Computed values

When BaSiSe₃(001) in No. 62 is calculated with r²SCAN, the surface ionization energy is 5.11 eV.